Computed values

r2SCAN with HSE06 band edges predicts that Ca on the Sb site (CaSb) in rosiaite-type CaSb<sub>2</sub>O<sub>6</sub> has a unpaired electrons (charge -2) of 1 and a unpaired electrons (charge -3) of 0.00.
HSE gives Cu<sub>3</sub>Ru in I4/mmm, #139 a lowest optical phonon at the zone centre (negative if imaginary) of 160.1 cm⁻¹.
r2SCAN + spin-orbit coupling gives holes in Sc2Rh5GeB2 in P4/mbm (remark: The undoped crystal's own electrons and holes change the coefficient by 10 μV/K or more up to 10²¹ per cm³ at 300 K, up to 10²¹ at 600 K and up to 10²¹ at 900 K, and the second set's often at heavier doping and lower temperature too. Those values, of which some even have their sign reversed, hang on the overlap, and on giving electrons and holes the same relaxation time. r2SCAN can close a real gap. HSE06 gives these bands no gap) a Seebeck coefficient at 300 K (doping 1e+18 per cm³) of -13 μV/K, a Seebeck coefficient at 300 K (doping 1e+19 per cm³) of -13 μV/K, a Seebeck coefficient at 300 K (doping 1e+20 per cm³) of -13 μV/K and a Seebeck coefficient at 300 K (doping 1e+21 per cm³) of -13 μV/K.
r²SCAN gives NiAs-type TiSb in P6<sub>3</sub>/mmc, #194 a vibrational free energy (50 K) of 30 meV/atom, a vibrational free energy (100 K) of 26 meV/atom, a vibrational free energy (200 K) of 7 meV/atom, a vibrational free energy (298 K) of -23 meV/atom, a vibrational free energy (600 K) of -159 meV/atom and a vibrational free energy (1000 K) of -398 meV/atom.
r²SCAN gives CuHg2AlS4 in I-4 a mean electronic permittivity of 8.45.
r²SCAN predicts that V<sub>2</sub>ScBaO<sub>8</sub> in P-3m1, #164 has an interband ε2 (0.5 eV) of 4.2, an interband ε2 (0.75 eV) of 0.40, an interband ε2 (1 eV) of 0.29, an interband ε2 (1.25 eV) of 0.20, an interband ε2 (1.5 eV) of 0.15 and an interband ε2 (2 eV) of 0.14.
HSE predicts that CoAlO3 in R-3 has a computed least direct gap of 4.50 eV.
r2SCAN+rVV10 gives PuMgRbCl<sub>6</sub> in P-31c, #163 a volume of 31.2 Å³ per atom.